Simulation summary

FeReF6 [C2/m] / r2SCAN+U / effective mass of holes in the b direction: 5.9 m0 / effective mass of holes at 8° to the c-axis: 6.4 m0 / hole mass 8° off the bc-plane normal: 13 m0
SmNdCs$_{2}$Se$_{4}$ [P2/m, no. 10] / r2SCAN+rVV10 / hole eff. mass (a direction): 0.55 m0 / effective mass of holes in the b direction: 0.55 m0 / effective hole mass along the ab-plane normal: 3.4 m0
SnMgNa$_{2}$Se$_{4}$ [C2, no. 5] / r2SCAN+rVV10 / effective mass of holes in the b direction: 0.61 m0 / hole eff. mass (3° from ab-plane normal): 1.1 m0 / hole eff. mass (3° from a): 2.2 m0
FeClF [P4$_{2}$/mmc, no. 131] / r2SCAN+U / hole effective mass m$_{h}$* in the (001) plane: 14 m0
CaNiSiO$_{4}$·H$_{2}$O [Cc, no. 9] / r2SCAN+U / hole eff. mass (7° from ab-plane normal): 3.6 m0 / hole eff. mass (7° from a): 7.7 m0
Ce4AuN4Br3 [Amm2] / r2SCAN / effective mass of holes in the b direction: 0.78 m0 / hole eff. mass (a direction): 2.8 m0 / c-axis hole mass m$_{h}$,c: 12 m0
VLiH$_{4}$P$_{4}$O$_{14}$ [P$\bar{1}$, no. 2] / r2SCAN+U+rVV10 / hole eff. mass (2° from a): 21 m0
ULi$_{6}$S$_{6}$ [R$\bar{3}$m, no. 166] / r2SCAN / hole effective mass m$_{h}$* in the (001) plane: 0.87 m0 / c-axis hole mass m$_{h}$,c: 1.4 m0
orthorhombic CoLa$_{2}$O$_{4}$ / r2SCAN+U / hole eff. mass (a direction): 0.97 m0 / c-axis hole mass m$_{h}$,c: 4.2 m0
TbCsTe$_{4}$ [P4/nbm, no. 125] / r2SCAN+rVV10 / hole effective mass m$_{h}$* in the (001) plane: 0.26 m0
Sr3PuRe2N8 [P-3m1] / r2SCAN / hole effective mass m$_{h}$* in the (001) plane: 3.2 m0 / c-axis hole mass m$_{h}$,c: 2.6 m0
Zn$_{3}$CdO$_{4}$ [Pmn2$_{1}$, no. 31] / r2SCAN / hole eff. mass (a direction): 1.6 m0 / effective mass of holes in the b direction: 1.6 m0 / c-axis hole mass m$_{h}$,c: 2.6 m0
InNaCs$_{2}$P$_{2}$ [Ibam, no. 72] / r2SCAN+rVV10 / hole eff. mass (a direction): 0.56 m0 / c-axis hole mass m$_{h}$,c: 2.0 m0 / effective mass of holes in the b direction: 3.7 m0
SrBa$_{2}$As$_{2}$ [P2$_{1}$/c, no. 14] / r2SCAN+rVV10 / hole eff. mass (11° from ab-plane normal): 1.1 m0 / effective mass of holes in the b direction: 1.6 m0 / hole eff. mass (11° from a): 6.1 m0
Nb$_{3}$Tl$_{2}$Br$_{9}$ [C2/m, no. 12] / r2SCAN+rVV10 / effective mass of holes in the b direction: 2.2 m0 / hole eff. mass (5° from a): 3.9 m0 / hole eff. mass (5° from ab-plane normal): 18 m0
CuBaBS$_{3}$ [C2/m, no. 12] / r2SCAN / effective mass of holes in the b direction: 0.35 m0 / hole eff. mass (21° from ab-plane normal): 2.3 m0 / hole effective mass at 4° from [10$\bar{1}$]: 9.7 m0
IrMnPbO$_{6}$ [P$\bar{3}$1c, no. 163] / r2SCAN+U / hole effective mass m$_{h}$* in the (001) plane: 0.62 m0 / c-axis hole mass m$_{h}$,c: 0.51 m0
SrCaO2 [I41/amd] / r2SCAN / hole effective mass m$_{h}$* in the (001) plane: 1.1 m0 / c-axis hole mass m$_{h}$,c: 4.3 m0
PtK$_{2}$I$_{2}$Br$_{4}$ [I4/mmm, no. 139] / r2SCAN+rVV10 / hole effective mass m$_{h}$* in the (001) plane: 1.6 m0 / c-axis hole mass m$_{h}$,c: 0.59 m0
NiSb2F8 [C2/c] / r2SCAN+U / effective mass of holes in the b direction: 5.6 m0 / effective mass of holes at 16° to the c-axis: 7.6 m0 / hole mass 16° off the bc-plane normal: 11 m0
CuLa$_{2}$KSe$_{4}$ [Cmcm, no. 63] / r2SCAN+rVV10 / hole eff. mass (a direction): 0.58 m0 / c-axis hole mass m$_{h}$,c: 2.2 m0 / effective mass of holes in the b direction: 10 m0
TaIrO$_{4}$ [I4$_{1}$md, no. 109] / r2SCAN / hole effective mass m$_{h}$* in the (001) plane: 1.4 m0 / c-axis hole mass m$_{h}$,c: 1.2 m0
VF$_{4}$ [Pnnm, no. 58] / r2SCAN+U+rVV10 / c-axis hole mass m$_{h}$,c: 8.1 m0
Gd(SH)3 [P63/m] / r2SCAN / hole effective mass m$_{h}$* in the (001) plane: 1.2 m0 / c-axis hole mass m$_{h}$,c: 0.44 m0